monoclinic PdCu5 [No. 12] by r²SCAN → elastic stiffness C44 88.5 GPa, elastic stiffness C55 47.8 GPa, elastic stiffness C66 83.0 GPa, elastic stiffness C15 26.0 GPa, elastic stiffness C25 -0.6 GPa, elastic stiffness C35 -25.6 GPa
Sc2CdO4 [R3m] by r²SCAN → mean atomic volume 13.3 Å3/atom
cubic Gd12Co6Pb [No. 204] by r²SCAN → heat of formation -0.14 eV atom⁻¹
trigonal Zr30BeIn4CBi18(10-11) slab [No. 162] by r²SCAN → surface formation energy 1.18 J m⁻²
Cd2TeS [P3m1] by r2SCAN with independent particles and HSE06's gap, where absorption reaches 1 per μm → E(α = 1 μm⁻¹) 1.06 eV
rhombohedral RbBi(SeO4)2 [No. 148] by r2SCAN shifted to the HSE06 gap → long-wavelength index of refraction 1.81, high-frequency dielectric constant 3.27, real part of the complex refractive index at 589 nm 1.84, birefringence Δn at long wavelengths 0.023, birefringence Δn at 589 nm 0.024, ν_d 31
monoclinic Ga5NPAs3 [No. 8] by GFN1-xTB (tight binding) → G_Hill 34.67 GPa, VRH Young's modulus 87.98 GPa, Hill-averaged Poisson ratio 0.269, theoretical Vickers hardness (H_v, empirical model) 5.234 GPa, aggregate compressional wave velocity V_P 4.739 km/s, transverse acoustic velocity v_T in polycrystalline form 2.664 km/s
tetragonal ScAg2O4 [No. 88], uniaxial strain ∥ [001]: +1.5%, transverse dimensions constant by r²SCAN → average nearest-neighbour interatomic distance 2.087 Å, shortest O nearest-neighbour distance 2.066 Å, maximum distance from O to its first-shell neighbors 2.374 Å
monoclinic NiMnO2F2 [No. 13], at 300 kelvin by r2SCAN+U → grain-interior phonon thermal conductivity parallel to a at 100 nm grain size 8.4 W/m-K, lattice contribution to the thermal conductivity along b within one grain of size 100 nm 9.1 W/m-K, single-grain lattice thermal conductivity κ_l (c axis, 100 nm grain) 12 W/m-K
Si9O glass (mass density 2.385 g cm⁻³) by r2SCAN+rVV10 (remark: a learned potential made the glass) → harmonic lattice specific heat C_V at 500 K 0.840 J/g·K, harmonic lattice specific heat C_V at 600 K 0.864 J/g·K
rhombohedral Nb3Fe3Si2 [No. 166] by r²SCAN → theoretical density 7.46 g cm⁻³, E_compound − E_competing phases 136 meV per atom, energy of cohesion 5.67 eV atom⁻¹, N(E_F) 0.58 per eV per atom
orthorhombic CuGaSeTe [No. 24] by r2SCAN+rVV10+SOC → mean atomic volume 24.2 Å3/atom
rhombohedral lanthanum lutetium oxide [No. 148] by PBEsol → mean atomic volume 15.2 Å3/atom
alpha-aluminium oxide, Si_Al-Ti_Al by PBE0 → (+2/+1) defect level above the top of the valence band 3.97 eV, (+1/0) defect level above the top of the valence band 6.19 eV, (0/-1) defect level above the top of the valence band 7.53 eV, (-1/-2) defect level above the top of the valence band 7.66 eV, (-2/-3) defect level above the top of the valence band 8.43 eV, (-3/-4) defect level above the top of the valence band 8.45 eV
MoTiTe4 [P-6m2] by r2SCAN+rVV10 → heat of formation -0.50 eV atom⁻¹
orthorhombic Y4Ni3Cu [No. 25] by r²SCAN → ε″ (interband, 0.5 eV) 48, ε″ (interband, 0.75 eV) 44, ε″ (interband, 1 eV) 34, ε″ (interband, 1.25 eV) 32, ε″ (interband, 1.5 eV) 24, ε″ (interband, 2 eV) 17
Sn2CdS3 [Cmmm], Amm2 order by OFR2 (remark: doubtful: it includes the strain energy of another functional's geometry) → energy difference ΔE with respect to the I4/mmm ordered configuration 7.625 meV per atom
ITO glass (In:Sn = 59:41) by r2SCAN+rVV10 (remark: a learned potential made the glass) → average Z*(In) 3.34 e, average Z*(O) -2.12 e, average Z*(Sn) 4.01 e
CsPt(SO4)2 [P-1] by r²SCAN → largest magnetic moment from the spin density integrated over an atomic sphere 0.36 Bohr magnetons
hexagonal ordered Cr2Sn0.5Ge0.5N [No. 187] by r²SCAN → DOS(E_F) (with SOC) 0.14 per eV per atom
orthorhombic strontium carbonate [No. 40] by HISS → calculated direct band gap 7.769 eV
triclinic PtSe2I6 [No. 2] by r2SCANh → calculated direct band gap 0.807 eV
cubic CrAsTe [No. 198] by r²SCAN → average electron effective mass 1.50 m_0
tetragonal WFe2Co9Ga4 [No. 123] by r²SCAN → incompressibility 197 GPa
tetragonal SrAcAlO4 [No. 107] by PBEsol → lowest Γ-point phonon frequency excluding acoustic modes (imaginary reported as negative) 110.8 cm⁻¹, ⟨ε_∞⟩ 4.221, long-wavelength refractive index n_∞ averaged over polarisation directions 2.054, Δn (n_e − n_o) 0.002
hexagonal LiMgHfB6 [No. 187] by r²SCAN → heat of formation -0.43 eV atom⁻¹
rhombohedral InTiSe2 [No. 166] by r²SCAN → V_zz(In) 7.13 ×10²¹ V/m², EFG asymmetry parameter η at the In site 0.00, abs(C_Q) for In 133 MHz, highest ν_NQR(In) 22.2 MHz, V_zz(Ti) -2.38 ×10²¹ V/m², EFG asymmetry parameter η at the Ti site 0.00
orthorhombic Li2MgI4 [No. 65], lattice parameters set to Li2CdI4 values by HISS+SOC → calculated direct band gap 4.550 eV
tetragonal Fe2CoB2 [No. 127] by r²SCAN → incompressibility 243 GPa
rhombohedral ordered LiTa0.5Nb0.5O3 [No. 146], negative charge carriers (e⁻) by PBEsol on HSE06 bands + SOC (remark: The mobility isn't shown to be converged with the carriers' mesh of wavevectors; The conductivity mass isn't shown to be converged with the carriers' mesh of wavevectors) → drift mobility at 300 K 6.9 cm²/(V s), weighted mobility (T = 300 K) 85 cm²/(V s), diffusion coefficient D at 300 K 0.18 cm²/s, momentum scattering time (300 K) 6.8 fs, percentage of resistivity due to acoustic-phonon scattering, rounded to the nearest 5 percent 5, conductivity mass (300 K) 1.7 m_0
triclinic CaVO3 [No. 2] by r2SCAN+U → NN V–O separation 1.85 Å, NN Ca–O separation 2.35 Å
tetragonal CaIrSi3(101) slab [No. 107], terminated by Si over Si and Ir by r²SCAN → workfunction 4.74 eV